Simulation summary

Q: What does G0W0@r2SCAN give for NaCaBi [F$\bar{4}$3m] (start: r²SCAN)?
A: The lowest direct r2SCAN+G0W0 bandgap is 2.09 eV and the difference between the direct and fundamental band gaps (G0W0 from r2SCAN) is 0.00 eV.

Q: What does G0W0@r2SCAN give for Rb$_{2}$PdH$_{2}$ [I4/mmm] (start: r²SCAN)?
A: The lowest direct r2SCAN+G0W0 bandgap is 2.50 eV and the difference between the direct and fundamental band gaps (G0W0 from r2SCAN) is 0.19 eV.